Calculated properties

Task: estimate the HSE result for LiInSeS (space group P-3m1).
Answer: calculated least direct gap 1.88 eV

Q: What does HSE give for S on Ti's site in amorphous TiO2 (mean over sites) (remark: this method missed its lab check; a learned potential made the glass; only 2 of 6 sites gave a value)?
A: The vertical level above valence band (charge -1 to 0) is 1.35 eV and the vertical level below conduction band (charge -1 to 0) is 2.88 eV.

Task: estimate the LAK result for Ta2CrIr (space group P4/mmm) (-3.6% biaxial (001) strain at constant perpendicular cell length).
Answer: density of states within about 0.2 eV of the Fermi level 0.599 states/eV per atom, mean Fermi velocity 4.004 10⁵ m/s, energy relative to the unstrained cell 72.01 meV/atom and mean in-plane stress, positive in tension -21.36 GPa

Task: estimate the PBEsol+D3(BJ) result for BaSrHgSb2 (space group Cmc2_1).
Answer: formation energy -1.00 eV/atom

Q: What does r²SCAN, against HSE06's band edges give for a copper atom occupying a zinc lattice site (CuZn) in Zn2Mo3O8 (space group P6_3mc)?
A: The defect's donor level, below the conduction-band bottom is 2.13 eV, the defect's deepest level, from the nearer band edge is 1.23 eV, the defect's acceptor level, above the valence-band top is 1.70 eV, the defect's classical barrier to capture is 0.93 eV and the peak energy of the acceptor's emission is 1.27 eV.

Q: What does r²SCAN+rVV10 give for PdIrSe4 (space group P2/m)?
A: The elastic constant (C11) is 75.7 GPa, the elastic constant (C12) is 42.1 GPa, the elastic constant (C13) is 46.6 GPa, the elastic constant (C22) is 166 GPa, the elastic constant (C23) is 55.6 GPa and the elastic constant (C33) is 176 GPa.

Q: What does r²SCAN+rVV10 give for Rb3La2AcSe6 (space group C2/m)?
A: The electrons per atom (filled shells, Rb 4p) is 6.0, the band centre from the valence band top (filled shells, Rb 4p) is -10.00 eV, the electrons per atom (filled shells, La 5d) is 1.7, the electrons per atom (filled shells, La 4f) is 0.2, the band centre from the valence band top (filled shells, La 4f) is -0.52 eV and the electrons per atom (filled shells, Ac 6d) is 1.8.

Task: estimate the HSE result for HfGe (space group P6_3/mmc) (remark: doubtful: it includes the strain energy of another functional's geometry).
Answer: formation energy -0.57 eV/atom

Task: estimate the r²SCAN+U result for RbMnF4·H2O (space group C2/c).
Answer: mean on site force constant (Rb) 37 N/m, mean on site force constant (Mn) 414 N/m, mean on site force constant (O) 581 N/m, mean on site force constant (H) 275 N/m and mean on site force constant (F) 114 N/m

Task: estimate the DFT-LDA result for Rh2ZnIn (space group P4/mmm) (+1% biaxial strain in the (110) plane).
Answer: density of states within about 0.2 eV of the Fermi level 0.339 states/eV per atom and mean Fermi velocity 5.842 10⁵ m/s

Task: estimate the r²SCAN result for Sr2InGe2 (space group P4/mbm).
Answer: states at the Fermi level 0.42 per eV per atom

Q: What does r²SCAN+rVV10 give for La4RhIrTe2 (space group P2/m)?
A: The absorption of a small sphere in water (400 to 700 nm) is 9.5 μm²/μm³ and the absorption of a small sphere in water (700 to 1350 nm) is 6.9 μm²/μm³.

Q: What does r²SCAN+rVV10 give for LiSrPuBr6 (space group P-31c)?
A: The calculated least direct gap is 1.10 eV and the calculated band gap with spin-orbit coupling is 0.95 eV.

Q: What does r²SCAN and r²SCAN+rVV10 give for KZnSb (space group P-6m2) (remark: signs depend on the cell's orientation)?
A: The electrons' part of the Pockels coefficient (r22) is -4.73 pm/V.

Q: What does GGA-PBEsol give for Cs3NaNb4O12 (space group Im-3m) (remark: doubtful)?
A: The hole mass (harmonic mean over directions) is 1.096 m_e.

Task: estimate the r²SCAN result for CaNiPt (space group Imma).
Answer: bulk modulus 127 GPa